Formula & Symmetry & Functional & Remark & Magnetic moment per formula unit [μB] \\
\hline
Ag$_2$CdO$_4$ & P2/c & r2SCAN & - & 0.00 \\
NaAg(NO$_2$)$_2$ & Cm & r2SCAN & - & 0.00 \\
Ca$_2$Bi$_{10}$O$_{17}$ & P1 & r²SCAN+rVV10 & - & 0.00 \\
TlBaCeBr$_6$ & P$\bar{3}$1c & r²SCAN+U & - & 1.00 \\
TiVS$_2$Se$_2$ & P$\bar{3}$m1 & HSE06 & another spin order may be lower & 1.10 \\
BaSrCaSeO$_6$ & F$\bar{4}$3m & r2SCAN & - & 0.00 \\
BaCa$_2$Mg & P4/mmm & r2SCAN & - & 0.00 \\
Ag4I3Cl & Pm-3m & r²SCAN+rVV10 & - & 0.00 \\
CrZrTe$_4$ & P2/m & r²SCAN+rVV10 & - & 2.62 \\
K$_4$Al$_3$Si$_3$O$_{12}$Cl & P$\bar{4}$3n & r2SCAN & - & 0.00 \\
L12 VPt$_3$ & - & r²SCAN+SOC & doubtful & 1.35 \\
Ga$_{27}$As$_{25}$N$_2$ & P1 & HSE06 & - & 0.00 \\
KPr$_2$Te$_3$ & P$\bar{3}$m1 & r²SCAN+rVV10 & 4f moments left out & 0.00 \\
Mn$_3$Al$_2$Ge & P4/mmm & r2SCAN & - & 0.00 \\
In4W6N9 & P-6m2 & r²SCAN+rVV10 & - & 0.00 \\
ScFePt2 & P4/mmm & r2SCAN & - & 0.00 \\
Tl$_2$PuF$_6$ & P4$_2$/mnm & r2SCAN & - & 4.00 \\
PdV$_2$S$_6$ & P$\bar{3}$1m & r2SCAN & the magnetic order is undecided & 2.00 \\
CrP4 & C2/c & r2SCAN & - & 0.00 \\
Fe$_3$PtB$_2$ & Fmm2 & PBE & another spin order may be lower & 6.38 \\
Ti$_5$CrGa$_2$ & P$\bar{4}$m2 & r2SCAN & - & 0.00 \\
Cs$_3$CuAu$_2$Sb$_2$ & C2/m & r²SCAN+rVV10 & - & 0.00 \\
K$_2$PaCl$_6$ & C2/m & r²SCAN+rVV10 & - & 1.00 \\
Ag$_2$InTe$_3$ & Imm2 & r²SCAN+rVV10 & - & 0.00 \\